C16H20N10O4S2Zn in P-1 by r²SCAN+rVV10 → minimum O–H interatomic distance 0.97 Å, minimum N–H interatomic distance 1.01 Å, minimum C–H interatomic distance 1.08 Å, minimum C–N interatomic distance 1.18 Å, minimum C–O interatomic distance 1.25 Å, shortest C–C distance 1.38 Å
Ca2H3Cl in P-3m1 by r2SCAN meta-GGA → total magnetic moment per atom 0.00 Bohr magnetons per atom
C8H6S2 in P21/c by HSE06+D3 → calculated E_g 3.49 eV
Li4OsO5 in I4/m by r2SCAN meta-GGA → principal component of the electric field gradient at the lithium site -0.123 ×10²¹ V/m², asymmetry parameter η of the Li EFG tensor 0.42, modulus of the lithium nuclear quadrupole coupling e²Qq/h 0.119 MHz, highest NQR transition frequency for Li 0.061 MHz